Computed values

compound & space group & theory & remark & result \\
\hline
tetragonal CoMnSbO$_6$ & P4$_2$nm & PBE+U & - & volume of the conventional unit cell 192.6 Å³; number of atoms in the cell 18 \\
hexagonal tin zinc selenide SnZnSe$_2$ & P6$_3$mc & optB88-vdW & - & unit cell volume (Z = 2) 222.9 Å³ \\
tetragonal Rb$_2$AsOF$_5$ & I4mm & OFR2 & - & unit cell volume (18 atoms) 303.5 Å³ \\
L12 ScPd$_3$ & Pm$\bar{3}$m & PBEsol & - & unit cell volume (Z = 1) 61.30 Å³; volume per atom 15.32 Å³ \\
Na2SeO & P63mc & PBE & - & cell volume (Z = 2) 158.0 Å³; volume per atom 19.75 Å³ \\
cubic Sc-Pd-Zn compound Sc$_2$PdZn & Fm$\bar{3}$m & r²SCAN & - & cell volume 291.8 Å³; number of atoms in the cell 16 \\
rhombohedral AlB$_4$P$_5$ & R3m & r2SCAN+SOC & - & unit cell volume (hexagonal axes) 397.5 Å³; number of atoms in the cell 30 \\
monoclinic Hf$_4$CO & P2/m & PBEsol & - & unit cell volume (Z = 1) 92.95 Å³; volume per atom 15.49 Å³ \\
eta-Ta$_2$N$_3$ & - & r²SCAN & - & unit cell volume (Z = 4) 199.0 Å³ \\
cubic scandium(III) nitride & - & PBE & - & unit cell volume 92.21 Å³; number of formula units Z 4 \\
orthorhombic sodium thorium molybdenum oxide Na$_2$ThMoO$_6$ & Cmc2$_1$ & r²SCAN & - & unit cell volume (40 atoms) 599.2 Å³; volume per atom 14.98 Å³ \\
cubic dimagnesium stannide & - & PBE+rVV10L & - & conventional cell volume (12 atoms) 314.9 Å³ \\
tetragonal barium platinum iridium silicide BaPtIrSi$_2$ & I$\bar{4}$m2 & SCAN+rVV10 & - & unit-cell volume 204.7 Å³; number of formula units Z 2 \\
monoclinic Ag$_2$Cd(CN)$_4$ & P2/m & r²SCAN & - & volume of the conventional unit cell (11 atoms) 198.9 Å³ \\
RbNaO8Cl2 & R3m & MACE-MPA-0+D3(BJ) (machine-learned potential) & - & conventional cell volume (hexagonal axes) 616.9 Å³; number of formula units Z 3; volume per atom 17.14 Å³ \\
hexagonal calcium zinc aluminum germanide Ca$_3$ZnAl$_3$Ge$_2$ & P$\bar{6}$2m & r²SCAN & - & unit cell volume 187.1 Å³; number of atoms in the cell 9; volume per atom 20.79 Å³ \\
cubic K-Bi compound KBi$_2$ & Fd$\bar{3}$m & r2SCAN+rVV10 & - & cell volume V (Z = 8) 846.2 Å³ \\
cubic manganese zinc nitride Mn$_3$ZnN & Pm$\bar{3}$m & PBE & not the ground state & unit cell volume (Z = 1) 54.15 Å³ \\
Hf2TiGe2 & P4/mbm & SCAN+rVV10 & - & unit cell volume 174.3 Å³; number of atoms in the cell 10 \\
trigonal Sn$_7$Ge$_2$Si$_7$ & P3m1 & r²SCAN & - & cell volume V 423.7 Å³; number of formula units Z 1 \\
Ca2ZrTiO6 & P4/mmm & r²SCAN & - & unit cell volume (10 atoms) 127.8 Å³ \\
orthorhombic cesium gold oxide CsAuO$_2$ & Cmcm & PBE & - & cell volume V 423.0 Å³; number of formula units Z 4 \\
monoclinic lanthanum copper oxide LaCuO$_3$ & P2$_1$/c & r2SCAN+D4 & - & cell volume 295.9 Å³; number of atoms in the cell 20 \\
Cs2LiMoF5 & P4/mmm & r2SCAN+U & - & volume of the conventional unit cell (9 atoms) 168.1 Å³ \\